DFT results

| Compound | Space group | System | Method | Remark | Result | lab value |
|---|---|---|---|---|---|---|
| Ir3Sn7 | Im-3m | - | r²SCAN | without LO-TO splitting | top zone-centre optical mode 229 cm^-1 | - |
| alpha-quartz SiO₂ | - | As_Si | HSE | - | (−/+) defect level above the top of the valence band 4.39 eV; (−/+) defect level below the bottom of the conduction band 3.39 eV | - |
| rock-salt VN | Fm-3m | - | r²SCAN | - | average linear thermal expansion coefficient at 300 K 4.8 ×10⁻⁶ K⁻¹; average linear CTE (300–1000 K) 6.3 ×10⁻⁶ K⁻¹; αL (full QHA, 300 K) 5.0 ×10⁻⁶ K⁻¹; electronic component αe of the coefficient of thermal expansion 0.1 ×10⁻⁶ K⁻¹; mean Gruneisen coefficient γ(300 K) 1.02; (∂P/∂T)_V at 300 K 3.7 MPa/K | linear thermal expansion coefficient = 8.1 10⁻⁶/K (fcc) |
| BaWO₄ | C2/c | Ge_O, substitution level 1/16 | DD-RSH-CAM | - | theoretical HOMO-LUMO energy gap ΔEHL 3.118 eV | - |
| AgPd₄O₈ | R3̄m | - | HSE | - | maximum absolute local magnetic moment on Pd (atomic-sphere integration) 0.64 μ_B; maximum absolute local magnetic moment on O (atomic-sphere integration) 0.11 μ_B | - |
| Ca₃PdGa₃Si₂ | P6̄2m | - | r²SCAN | - | ε2^inter(0.5 eV) 16; ε2^inter(0.75 eV) 16; ε2^inter(1 eV) 21; ε2^inter(1.25 eV) 32; ε2^inter(1.5 eV) 30; ε2^inter(2 eV) 26 | - |
| MoCo₄Al₅ | P4/mmm | - | HSE | - | volume 11.9 Å^3/atom | - |
| Zr₃CoAl₃Ge₂ | P6̄2m | - | r²SCAN | - | bare intraband plasma frequency ħω_p 2.79 eV; lowest of the three principal unscreened plasma energies 2.71 eV; lowest bulk plasmon energy 17.22 eV; αs (opaque sample) 48 %; visible transmittance T_vis at a film thickness of 10 nm 22 %; width of the energy range where the principal components of Re ε differ in sign 0.00 eV | - |
| K3InP2 | Ibam | - | r2SCAN+rVV10 | - | average vibrational frequency of the potassium atoms 107 cm^-1; average vibrational frequency of the indium atoms 116 cm^-1; average vibrational frequency of the phosphorus atoms 205 cm^-1 | - |
| LuIn₃GaN₅ | R3m | - | HSE | - | theoretical E_gap 1.23 eV | - |
| HgCu₅ | P4/mmm | - | DFT-LDA | - | volume 12.1 Å^3/atom | - |
| YCuGa₃ | I4̄m2 | - | r²SCAN | - | principal EFG component Vzz at the Y site 3.27 ×10²¹ V/m²; Y quadrupolar asymmetry parameter ηQ 0.00; principal EFG component Vzz at the Cu site -2.36 ×10²¹ V/m²; Cu quadrupolar asymmetry parameter ηQ 0.00; abs(CQ) for Cu 12.5 MHz; highest NQR transition frequency for Cu 6.27 MHz | - |
| BaIn₂As₂ | P2/m | n-type carriers | HSE06 + spin-orbit coupling | - | thermoelectric power (TEP) at 300 K with doping of 1e+18 per cubic centimetre -237 μV/K; thermoelectric power (TEP) at 300 K with doping of 1e+19 per cubic centimetre -87 μV/K; thermoelectric power (TEP) at 300 K with doping of 1e+20 per cubic centimetre -38 μV/K | - |
| RuO₄ | I4̄2m | at 3 GPa | HSE06+D3 | - | lowest zone-center optical phonon frequency (negative if imaginary) 122.4 cm^-1 | - |
| Hg₃Se₂S | Cc | - | r2SCAN+rVV10 | - | density of states at the Fermi energy including spin-orbit interaction 0.002 per eV per atom | - |
| AlNbO₄ | F4̄3m | at 8 GPa | GGA-PBEsol | - | lowest zone-center optical phonon frequency (negative if imaginary) -152.1 cm^-1; mean electronic dielectric constant ε∞ 2.316; directionally averaged long-wavelength refractive index 1.522; signed birefringence (nε − nω) 0.000 | - |
| Ti₃SnC₂ MAX phase | - | - | r²SCAN | - | ε2^inter(3 eV) 16; ε2^inter(5 eV) 9.7 | - |
| Fr2LiPd3F12 | R-3m | - | r²SCAN | - | effective mass of holes in the a–b plane 1.1 m_e | - |
| VAsO₄ | P2₁/c | - | r²SCAN | - | minimum As–O interatomic distance 1.66 Å; minimum V–O interatomic distance 1.84 Å | - |
| Nd7Pt3 | P63mc | - | r²SCAN | - | reflectance at 450 nm 57 %; reflectance at 550 nm 58 %; reflectance at 633 nm 60 %; reflectance at 650 nm 60 % | - |
| Cu(IO₃)₂ | P2₁/m | - | HSE | - | theoretical band gap energy Eg of the free-standing monolayer 3.63 eV | - |
| Ti₂CoNiRh₂Al₂ | P4̄m2 | - | r²SCAN | - | principal EFG component Vzz at the Ti site -0.28 ×10²¹ V/m²; Ti quadrupolar asymmetry parameter ηQ 0.97; abs(CQ) for Ti 1.65 MHz; highest NQR transition frequency for Ti 0.317 MHz; principal EFG component Vzz at the Co site -0.07 ×10²¹ V/m²; Co quadrupolar asymmetry parameter ηQ 0.00 | - |
| Zr2Rh3Cd | P-3m1 | - | r²SCAN | - | interband ε2 averaged over 800–2500 nm 25 | - |
| NaCuSe | P4/nmm | hole carriers | HSE06 + spin-orbit coupling | - | maximum PF/τ at 300 K with a Seebeck coefficient of at least 100 μV/K in magnitude 13 ×10¹⁰ W/(m K² s) | - |